First-principles data

r2SCAN+rVV10 gives Pb2Cd(PO4)2 [C2/c, #15] a net moment of 0.00 μB/formula unit.
DFT-r2SCAN gives Pd3Be [P4/mmm, #123] a magnetic moment of 0.00 μB/formula unit.
PBEsol+SOC predicts that HfTiVSe6 [P3m1, #156] (remark: another spin order may be lower) has a magnetic moment per formula unit of 1.06 μB.
r2SCAN+rVV10 predicts that Sr3Ge10 [R-3m, #166] has a magnetic moment of 0.00 μB per formula unit.
DFT-r2SCAN gives Mn5SbFe2O12 [Cm, #8] (remark: another spin order may be lower) a net magnetisation of 6.0 μB per formula unit.
r2SCAN+rVV10 gives Cd2Ga3As3Se2 [Imm2, #44] a total magnetic moment of 0.00 μB/formula unit.
DFT-r2SCAN predicts that SrAuF [P4/nmm] has a magnetic moment of 0.00 μB per formula unit.
r2SCAN+rVV10 gives PdS2Br6 [P-1] a magnetic moment of 0.00 μB per formula unit.